Crystal & Symmetry & Theory & Result \\
\hline
Cs$_2$RbTlCl$_4$ & #139 & hybrid DFT (HSE06) & lattice constant a 6.833 Å; lattice constant c 13.66 Å; density 3.633 g/cm³; mean distance to the nearest neighbour 3.382 Å; shortest distance from Tl to its first shell of neighbours 3.329 Å; longest distance from Tl to its first shell of neighbours 3.416 Å \\
InGa$_3$P$_2$Sb$_2$ & #115 & DFT (r2SCAN) & lattice constant a 4.178 Å; lattice constant c 11.80 Å \\